1. B20 CoSi, dilute Ru solute: r²SCAN (remark: it replaces Co; with a chemical potential of -0.71 eV for the replaced atom) heat of solution from its element -0.59 eV